First-principles data

La4N2Se2S (C2/m), hole carriers
functional: r2SCAN + SOC
remark: The undoped crystal's own electrons and holes change the coefficient by 10 μV/K or more up to 10¹⁸ per cm³ at 900 K, and the second set's often at heavier doping and lower temperature too. Those values hang on the gap, and on giving electrons and holes the same relaxation time. r2SCAN usually makes a gap too narrow. HSE06 gives these bands a gap of 1.62 eV
Seebeck coefficient at 300 K and a carrier concentration of 1e+18 cm⁻³: 481 μV K⁻¹
Seebeck coefficient at 300 K and a carrier concentration of 1e+19 cm⁻³: 286 μV K⁻¹
Seebeck coefficient at 300 K and a carrier concentration of 1e+20 cm⁻³: 118 μV K⁻¹
Seebeck coefficient at 300 K and a carrier concentration of 1e+21 cm⁻³: 42 μV K⁻¹

K2SnN6H12 (R-3), hole carriers
functional: r2SCAN + SOC
remark: The holes are so heavy that they may hop rather than move in bands, which the calculation assumes
Seebeck coefficient at 300 K and a carrier concentration of 1e+18 cm⁻³: 780 μV K⁻¹
Seebeck coefficient at 300 K and a carrier concentration of 1e+19 cm⁻³: 582 μV K⁻¹
Seebeck coefficient at 300 K and a carrier concentration of 1e+20 cm⁻³: 383 μV K⁻¹
Seebeck coefficient at 300 K and a carrier concentration of 1e+21 cm⁻³: 185 μV K⁻¹

AlZnON (Pca21), hole carriers
functional: r2SCAN + SOC
Seebeck coefficient at 300 K and a carrier concentration of 1e+18 cm⁻³: 670 μV K⁻¹
Seebeck coefficient at 300 K and a carrier concentration of 1e+19 cm⁻³: 473 μV K⁻¹
Seebeck coefficient at 300 K and a carrier concentration of 1e+20 cm⁻³: 279 μV K⁻¹
Seebeck coefficient at 300 K and a carrier concentration of 1e+21 cm⁻³: 108 μV K⁻¹

AlYC (Cmcm), electron carriers
functional: r2SCAN + SOC
remark: The undoped crystal's own electrons and holes change the coefficient by 10 μV/K or more up to 10²¹ per cm³ at 300 K, up to 10²¹ at 600 K and up to 10²¹ at 900 K, and the second set's often at heavier doping and lower temperature too. Those values hang on the overlap, and on giving electrons and holes the same relaxation time. r2SCAN can close a real gap. HSE06 gives these bands no gap
Seebeck coefficient at 300 K and a carrier concentration of 1e+18 cm⁻³: -9 μV K⁻¹
Seebeck coefficient at 300 K and a carrier concentration of 1e+19 cm⁻³: -9 μV K⁻¹
Seebeck coefficient at 300 K and a carrier concentration of 1e+20 cm⁻³: -8 μV K⁻¹
Seebeck coefficient at 300 K and a carrier concentration of 1e+21 cm⁻³: -5 μV K⁻¹